{"compound": "Cu16Se3S5", "space_group": "Pm", "method": "HSE06", "calculated least direct gap [eV]": 0.86}